- YGaTe2 [R-3m, #166]: r2SCAN+rVV10 elastic constant (C11) 68.0 GPa, elastic constant (C12) 14.4 GPa, elastic constant (C13) 23.5 GPa, elastic constant (C33) 59.1 GPa, elastic constant (C44) 38.1 GPa, elastic constant (C14) 15.3 GPa
- palladium(II) fluoride [Pa-3, #205]: r2SCAN rms displacement along one axis at 298 K (Pd) 0.078 Å, rms displacement along one axis at 298 K (F) 0.104 Å
- Ta3Fe2Ru [P4/mmm]: r2SCAN site moments (Fe) 1.79 μB
- BaCdAsF [P4/nmm, #129], electrons: r2SCAN + spin-orbit coupling highest power factor over relaxation time (300 K) 3.6 ×10¹⁰ W/(m K² s), highest power factor over relaxation time (600 K) 9.5 ×10¹⁰ W/(m K² s), highest power factor over relaxation time (900 K) 21 ×10¹⁰ W/(m K² s)